{"formula": "Ni2 Y1 Zn1", "sg": "R3̄m", "xc": "DFT (r2SCAN)", "cell volume (hexagonal axes) [Å³]": 196.8, "number of formula units Z": 3}
{"formula": "I4 K3 Tl1", "sg": "Pm3̄m", "xc": "r2SCAN+rVV10", "unit cell volume [Å³]": 341.5, "number of formula units Z": 1}
{"formula": "Ag2 Cd1 Ge1 S3 Se1", "sg": "Cm", "xc": "PET-MAD-S 1.6+D3(BJ) (machine-learned potential)", "unit cell volume [Å³]": 371.5, "number of atoms in the cell": 16}
{"formula": "Al1 C1 Fe1 Sc2", "sg": "P4/mmm", "xc": "r2SCAN+rVV10", "volume of the conventional unit cell (Z = 1) [Å³]": 74.71, "volume per atom [Å³]": 14.94}
{"formula": "Pt1 S6 Sn1 W1", "sg": "P3m1", "xc": "rev-vdW-DF2", "cell volume [Å³]": 179.3, "number of atoms in the cell": 9}
{"formula": "C₁₂H₁₂ErNaO₁₂", "sg": "C222₁", "xc": "r2SCAN+rVV10", "unit cell volume [Å³]": 1502, "number of formula units Z": 4}
{"formula": "manganese metagermanate (MnGeO₃)", "sg": "Pbca", "xc": "HSEsol", "cell volume (80 atoms) [Å³]": 957.6}
{"formula": "sodium hydrogen selenide (NaHSe)", "sg": "P4/nmm", "xc": "DFT-LDA", "cell volume V (6 atoms) [Å³]": 114.7}
{"formula": "GeSiO4", "sg": "C2", "xc": "SevenNet-l3i5 (machine-learned potential)", "cell volume V [Å³]": 392.7, "number of formula units Z": 4}
{"formula": "In1 Mo1 O6", "sg": "P2₁/c", "xc": "r2SCAN+rVV10", "volume of the conventional unit cell (32 atoms) [Å³]": 410.2}
{"formula": "CoAlSi", "sg": "P4/nmm", "xc": "SOGGA11", "unit-cell volume (6 atoms) [Å³]": 82.90}
{"formula": "beta-gallium selenide", "sg": "P6₃/mmc", "xc": "PBE+D3(BJ)", "conventional cell volume [Å³]": 197.2, "number of atoms in the cell": 8}